First-principles data

P63/mmc Ti3Al(0001) on Fm-3m NaBr(100) was studied in r²SCAN+rVV10 (remark: this method failed a lab check: work of separation), where its W_sep equals 0.558 J m⁻².
Within r²SCAN+rVV10, Pm-3m TbZn (110) covered by I41/amd Sn (110) is found to have a W_sep of 2.02 J m⁻², a minimum distance across the interface d_min of 2.75 Å and a contact potential difference Φ(Sn) − Φ(TbZn) of 0.864 eV.
Within r²SCAN+rVV10, I-42d MgSiAs2(101) on F-43m AlAs(110) is found to have a W_sep of 0.969 J m⁻², a minimum distance across the interface d_min of 2.36 Å and an interface dipole of -0.0824 eV.
I-42d CuPN2(101) on P42/mnm MgF2(100) was studied in r²SCAN+rVV10, where its W_sep equals 0.776 J m⁻², its minimum distance across the interface d_min equals 1.93 Å and its interface dipole equals -0.590 eV.
Pbam Pb3O4 (100) covered by Fm-3m RbCl (100) was studied in r²SCAN+rVV10, where its W_sep equals 0.31 J m⁻², its minimum distance across the interface d_min equals 2.97 Å and its interface dipole equals -0.55 eV.
the Pt2Si (100)–Bi (0001) interface was studied in r²SCAN+rVV10, where its W_sep equals 1.22 J m⁻², its W_ad (capped at 2γ_metal) equals 0.62 J m⁻², its wetting angle θ equals 0 ° and its interfacial distance equals 2.59 Å.
Fm-3m Na2Se (110) covered by F-43m CdTe (110) was studied in r²SCAN+rVV10, where its W_sep equals 0.76 J m⁻², its minimum distance across the interface d_min equals 2.72 Å and its interface dipole equals 1.38 eV.
Within r²SCAN+rVV10, R-3 CrGeTe3 (0001) covered by Pmmm KAuO2 (011) is found to have a W_sep of 0.34 J m⁻², a minimum distance across the interface d_min of 3.49 Å and an interface dipole of -0.14 eV.